formula & symmetry & case & theory & result \\
\hline
K$_3$Na$_3$Nb$_8$O$_{15}$(PO$_4$)$_5$ & #155 & - & DFT-HSE06 & calculated VBM–CBM gap 0.4 eV \\
Pb$_3$O$_4$ & #55 & [100] axis strained by +1%, remaining dimensions unchanged & DFT-r2SCAN & reciprocal of the direction-averaged inverse hole effective mass 0.586 m_0; E$_{strain}$ 0.268 meV per atom; uniaxial stress σ (positive in tension) 0.487 GPa \\
TaMoCo$_4$ & #216 & - & r2SCAN with spin–orbit coupling & orbital moment per Ta atom (M ∥ a) 0.002 μB; orbital moment per Mo atom (M ∥ a) -0.019 μB; orbital moment per Co atom (M ∥ a) 0.100 μB \\
CrWN$_2$ & #38 & - & DFT-HSE06 & calculated VBM–CBM gap 0.1 eV \\
C$_{14}$H$_{16}$N$_6$O$_4$ & #4 & - & r2SCAN with spin–orbit coupling & valence-band spin-splitting energy 0.00 meV; conduction-band spin splitting Δ$_c$ 0.00 meV \\
Mg$_3$STe$_2$ & #44 & - & DFT-PBEsol & softest optical mode frequency at q = 0 (negative if unstable) 50.00 cm-1; relative permittivity ε$_r$ (electronic contribution, averaged over directions) 5.290; isotropically averaged refractive index n(λ → ∞) 2.300 \\
Ti$_5$In$_2$C$_3$ & #166 & - & DFT-r2SCAN & Ti 3d PDOS at E$_F$ (states/eV/Ti atom) 0.47; In 5s PDOS at E$_F$ (states/eV/In atom) 0.033; In 5p PDOS at E$_F$ (states/eV/In atom) 0.13; C 2p PDOS at E$_F$ (states/eV/C atom) 0.029 \\
C16H32N2O9 & C2 & - & r2SCAN+rVV10 & electron effective mass for density of states calculations 4.1 m_0; CB effective density of states at room temperature 2.1e+20 per cm³; energy separation to the next conduction band 0.34 eV; effective mass of a hole (m*$_h$) 6.6 m_0; hole DOS mass m$_{dh}$ 6.0 m_0; effective density of states in the valence band at room temperature 3.7e+20 per cm³ \\